Calculated properties

r2SCAN+U, with HSE06's ε∞ predicts that Li3Co3Ge6O16 (space group P2_1, monoclinic) has a highest optical phonon frequency for q → 0 including the nonanalytic term of 763 cm-1.